DFT results

Q: What does r²SCAN, Reuss's bound at 300 K give for GeNaO4Rh [P-6]?
A: The r2SCAN Reuss-averaged bulk modulus at 300 K is 156.8 GPa.